Simulation summary

Nb (+1.5% [001] uniaxial strain) was studied in GFN1-xTB (tight binding), where its strain energy per atom equals 1.362 meV atom⁻¹ and its tension-positive uniaxial stress equals 1.265 GPa.
Zr3Ru2Pt [#123] (+3% (001) biaxial strain) was studied in PET-OMat-S (machine-learned potential), where its strain energy per atom equals 15.34 meV atom⁻¹ and its half-trace of the in-plane stress tensor (compression negative) equals 4.319 GPa.
Sn3Ge12Pb [P3m1] (+1% uniaxial strain along [11-20]) was studied in optPBE-vdW (remark: doubtful: the cell's symmetry or starting geometry may have kept it from a lower structure), where its strain energy per atom equals 0.239 meV atom⁻¹ and its tension-positive uniaxial stress equals 0.540 GPa.
Mg2STe [R3m] (+4.5% biaxial strain in the (0001) plane, other dimensions held) was studied in AM05, where its strain energy per atom equals 32.07 meV atom⁻¹ and its half-trace of the in-plane stress tensor (compression negative) equals 3.592 GPa.
Within rVV10, Sn3S2Se4 [Cm] (+1% biaxial strain in the (001) plane) is found to have a strain energy per atom of 1.033 meV atom⁻¹ and a half-trace of the in-plane stress tensor (compression negative) of 0.627 GPa.
Cu2ZnSiSe2Te2 [#42] (+1% [001] uniaxial strain) was studied in LDA+U, where its strain energy per atom equals 0.353 meV atom⁻¹ and its tension-positive uniaxial stress equals 0.519 GPa.
B19 VPt (-1.6% [010] uniaxial strain) was studied in MEAM (force field), where its strain energy per atom equals 4.849 meV atom⁻¹ and its tension-positive uniaxial stress equals -5.967 GPa.
Within PET-MAD-S 1.6 (machine-learned potential), TiSi4C5 [I-4] (+3.6% biaxial strain in the (001) plane, other dimensions held) is found to have a strain energy per atom of 38.21 meV atom⁻¹ and a half-trace of the in-plane stress tensor (compression negative) of 14.76 GPa.
Within PET-OMAD-S (machine-learned potential), Ga2Al4P5As [#156] (-1.5% (0001) biaxial strain) is found to have a strain energy per atom of 5.076 meV atom⁻¹ and a half-trace of the in-plane stress tensor (compression negative) of -2.678 GPa.
Within DFT-PBEsol, CaMg2Ag2 [#139] (-1% (100) biaxial strain) (remark: doubtful: the k-mesh, or the interpolation on it, may be too coarse) is found to have a strain energy per atom of 1.058 meV atom⁻¹ and a half-trace of the in-plane stress tensor (compression negative) of -0.622 GPa.
UCo2Si2 [#69] (+1% (001) biaxial strain) was studied in DFT (r2SCAN) (remark: doubtful), where its strain energy per atom equals 2.689 meV atom⁻¹ and its half-trace of the in-plane stress tensor (compression negative) equals 2.781 GPa.
Ba2BiNbO6 [#148] (-2% (0001) biaxial strain) was studied in MS1, where its strain energy per atom equals 9.199 meV atom⁻¹ and its half-trace of the in-plane stress tensor (compression negative) equals -4.411 GPa.
Within r²SCAN+D3(BJ), BiSbAlS4Br [#8] ((001) in-plane biaxial strain of -2.4%, no out-of-plane cell relaxation) is found to have a strain energy per atom of 10.62 meV atom⁻¹ and a half-trace of the in-plane stress tensor (compression negative) of -3.220 GPa.
Eu2O2Se [#164] (+1.5% [11-20] uniaxial strain) was studied in PET-OMat-S (machine-learned potential), where its strain energy per atom equals 1.088 meV atom⁻¹ and its tension-positive uniaxial stress equals 1.237 GPa.
Within PET-MAD-S 1.6+D3(BJ) (machine-learned potential), RbBe2F5 [C2] (+1.5% shear strain between [010] and [100]) is found to have a strain energy per atom of 0.159 meV atom⁻¹ and a σ_shear of 0.285 GPa.
rock-salt PbSe [Fm-3m] (+1% biaxial strain in the (110) plane) was studied in vdW-DF-cx, where its strain energy per atom equals 1.800 meV atom⁻¹ and its half-trace of the in-plane stress tensor (compression negative) equals 0.952 GPa.
PtCu [C2] (-1.2% biaxial strain in the (100) plane) was studied in DFT (r2SCAN), where its strain energy per atom equals 4.842 meV atom⁻¹ and its half-trace of the in-plane stress tensor (compression negative) equals -4.703 GPa.
Within MACE-MPA-0 (machine-learned potential), L12 TiPd3 (-1% (111) biaxial strain) is found to have a strain energy per atom of 3.784 meV atom⁻¹ and a half-trace of the in-plane stress tensor (compression negative) of -4.117 GPa.
Sn6SiO8 [#216] (sheared by +1.12% between the [110] and [001] axes) was studied in DFT (r2SCAN), where its strain energy per atom equals -6.304 meV atom⁻¹ and its σ_shear equals 0.198 GPa.
Within DFT (r2SCAN), Ba2IrPtIn4 [#38] (+1% [010] uniaxial strain) is found to have a strain energy per atom of 0.571 meV atom⁻¹ and a tension-positive uniaxial stress of 0.624 GPa.
Pb5Ge2Sn3 [#44] ((010) in-plane biaxial strain of +2%, no out-of-plane cell relaxation) was studied in PET-MAD-S 1.6 (machine-learned potential), where its strain energy per atom equals 7.805 meV atom⁻¹ and its half-trace of the in-plane stress tensor (compression negative) equals 1.668 GPa.
Cu2HgSiSTe2Se [#8] (sheared by +3.6% between the [001] and [010] axes) was studied in PET-OMat-S (machine-learned potential), where its strain energy per atom equals 2.356 meV atom⁻¹ and its σ_shear equals 0.848 GPa.
MnFe5CoNi [#71] ((001) in-plane biaxial strain of +3%, no out-of-plane cell relaxation) was studied in MEAM (force field), where its strain energy per atom equals 23.03 meV atom⁻¹ and its half-trace of the in-plane stress tensor (compression negative) equals 9.774 GPa.
Cd5ZnSeS3Te2 [#8] ((010) in-plane biaxial strain of -3%, no out-of-plane cell relaxation) was studied in r²SCAN+D4, where its strain energy per atom equals 19.79 meV atom⁻¹ and its half-trace of the in-plane stress tensor (compression negative) equals -4.027 GPa.
NiRh3Co4 [#99] (-1.5% [110] uniaxial strain) was studied in MACE-MPA-0 (machine-learned potential), where its strain energy per atom equals 1.697 meV atom⁻¹ and its tension-positive uniaxial stress equals -2.946 GPa.
CdZn5Se4Te2 [P31m] (-1.6% biaxial strain in the (0001) plane) was studied in Stillinger-Weber (force field), where its strain energy per atom equals 5.797 meV atom⁻¹ and its half-trace of the in-plane stress tensor (compression negative) equals -2.336 GPa.
In3GaPSb3 [#6] (sheared by +3% between the [001] and [010] axes) was studied in DFT (r2SCAN), where its strain energy per atom equals 2.380 meV atom⁻¹ and its σ_shear equals 0.829 GPa.
Within DFT (r2SCAN), YP5 [#11] (+3% [100] uniaxial strain, lateral dimensions fixed) is found to have a strain energy per atom of 6.113 meV atom⁻¹ and a tension-positive uniaxial stress of 3.207 GPa.
Cu2Sb-type MnAlGe [P4/nmm] (+1% biaxial strain in the (110) plane) was studied in hybrid DFT (HSE06) (remark: doubtful), where its strain energy per atom equals 1.960 meV atom⁻¹ and its half-trace of the in-plane stress tensor (compression negative) equals 1.792 GPa.
Within DFT-PBEsol, Cs2Cd2SnTe4 [C2/m] (-1% uniaxial strain along [100]) is found to have a strain energy per atom of 0.425 meV atom⁻¹ and a tension-positive uniaxial stress of -0.372 GPa.
Within DFT-PBEsol, Fe2Sb3 [R-3c] (-1.5% biaxial strain in the (0001) plane) is found to have a strain energy per atom of 4.401 meV atom⁻¹ and a half-trace of the in-plane stress tensor (compression negative) of -2.491 GPa.
Within PET-OMAD-S (machine-learned potential), CdInPS [#160] (+2.4% [0001] uniaxial strain) is found to have a strain energy per atom of 3.913 meV atom⁻¹ and a tension-positive uniaxial stress of 2.093 GPa.